1L-SiH/1L-In2Se3-tet
functional: r2SCAN+rVV10
binding energy: 7.98 meV/Å²
spacing: 2.78 Å
interface dipole: 0.0134 eV